First-principles data

Zn<sub>2</sub>Ga<sub>2</sub>O<sub>5</sub> [P6<sub>3</sub>/mmc, no. 194] | r2SCAN meta-GGA | density 5.94 g/cm³ | energy above competing phases 90 meV/atom | cohesive energy 4.37 eV/atom
AgSbTe [C2/c, no. 15] | r2SCAN meta-GGA | density 6.697 g/cm³ | mean distance to the nearest neighbour 2.774 Å | β of the conventional cell 103.1 °
ScInSe<sub>3</sub> [P-3m1, no. 164] | r2SCAN+rVV10 | density 4.86 g/cm³ | energy above competing phases 46 meV/atom | cohesive energy 4.27 eV/atom
Bi<sub>2</sub>Fe<sub>2</sub>Al<sub>2</sub>O<sub>9</sub> [Pbam, no. 55] | r2SCAN+U | density 6.20 g/cm³ | energy above competing phases 19 meV/atom
DyPtIn [P-62m, no. 189] | r2SCAN meta-GGA | density 12.17 g/cm³ | energy above competing phases -69 meV/atom | states at Fermi level 0.80 per eV per atom
MnFeCo<sub>2</sub> [P4/mmm, no. 123] | r2SCAN meta-GGA | density 8.28 g/cm³ | energy above competing phases 15 meV/atom | cohesive energy 4.53 eV/atom | states at Fermi level 0.31 per eV per atom
Ni<sub>2</sub>PtO<sub>4</sub> [Pbam, no. 55] | r2SCAN+U | density 8.46 g/cm³ | energy above competing phases 21 meV/atom
Ca<sub>3</sub>HgMo<sub>4</sub>O<sub>16</sub> [P-4, no. 81] | r2SCAN+rVV10 | density 5.21 g/cm³ | energy above competing phases 7 meV/atom | cohesive energy 5.68 eV/atom
Zr<sub>8</sub>Ir<sub>5</sub>RhMn<sub>2</sub> [Cm, no. 8] | GGA-PBEsol | density 11.18 g/cm³ | mean distance to the nearest neighbour 2.681 Å | lattice constant a 10.81 Å | lattice constant b 8.818 Å | lattice constant c 8.015 Å | β of the conventional cell 132.2 °
La<sub>3</sub>WN<sub>5</sub> [P4/ncc, no. 130], non-spin-polarized | r2SCAN meta-GGA | density 7.63 g/cm³ | cohesive energy 6.31 eV/atom
Y<sub>4</sub>O<sub>5</sub> [C2/m, no. 12] | r2SCAN+rVV10 | density 5.29 g/cm³ | energy above competing phases 43 meV/atom | cohesive energy 7.10 eV/atom | states at Fermi level 0.05 per eV per atom
C10H18O2 [P21] | r2SCAN+rVV10 | density 1.23 g/cm³
YHf<sub>2</sub>N<sub>3</sub> [P-3m1, no. 164] | r2SCAN meta-GGA | density 10.90 g/cm³ | energy above competing phases 16 meV/atom | states at Fermi level 0.25 per eV per atom
Y<sub>3</sub>Co<sub>3</sub>Ga<sub>8</sub> [Immm, no. 71] | r2SCAN meta-GGA | density 6.97 g/cm³ | energy above competing phases 44 meV/atom | cohesive energy 4.03 eV/atom | states at Fermi level 0.31 per eV per atom
K<sub>3</sub>Lu<sub>3</sub>Se<sub>4</sub>S<sub>2</sub> [C2/m, no. 12] | HSE06 hybrid DFT | density 5.148 g/cm³ | mean distance to the nearest neighbour 2.894 Å | lattice constant a 7.008 Å | lattice constant b 12.15 Å | lattice constant c 7.743 Å | β of the conventional cell 90.12 °
GeSe [P2<sub>1</sub>3, no. 198] | r2SCAN meta-GGA | density 5.01 g/cm³ | cohesive energy 3.37 eV/atom [experiment: GeSe (Pnma): cohesive energy 642 kJ/mol (heats of formation); GeSe (orthorhombic, Pnma): density 5.6 g/cm³ (298 K)]
La<sub>4</sub>WSi<sub>5</sub>O<sub>18</sub> [Pm, no. 6] | r2SCAN meta-GGA | density 4.80 g/cm³ | cohesive energy 6.66 eV/atom
V<sub>2</sub>Mo<sub>2</sub>O<sub>11</sub> [C2/m, no. 12] | r2SCAN+U | density 3.85 g/cm³ | energy above competing phases 27 meV/atom
Ti<sub>0.85</sub>Pb<sub>0.08</sub>Nb<sub>0.07</sub>O<sub>1.96</sub> glass | r2SCAN+rVV10 (remark: a learned potential made the glass) | density 4.557 g/cm³ | Young's modulus 101 GPa | mean coordination of the cations 5.80 | mean bond length 2.014 Å | formation energy -3.16 eV/atom
CsMg<sub>4</sub>P<sub>3</sub> [P4/mmm, no. 123] | r2SCAN meta-GGA | density 2.66 g/cm³ | cohesive energy 3.02 eV/atom
NaAlSi2As4 [I-4] | r2SCAN meta-GGA | density 3.63 g/cm³ | energy above competing phases 145 meV/atom | cohesive energy 3.41 eV/atom
Tl<sub>3</sub>Al<sub>5</sub>O<sub>12</sub> [Ia-3d, no. 230] | r2SCAN meta-GGA | density 7.12 g/cm³ | cohesive energy 5.24 eV/atom
amorphous Ge34As20Se46 | r2SCAN+rVV10 (remark: a learned potential made the glass) | density 4.569 g/cm³ | Young's modulus 26.208 GPa | mean coordination 2.867 | mean bond length 2.431 Å | formation energy -0.103 eV/atom
Ca<sub>4</sub>SnO<sub>5</sub> [P-3m1, no. 164] | r2SCAN meta-GGA | density 4.16 g/cm³ | energy above competing phases 235 meV/atom | cohesive energy 5.23 eV/atom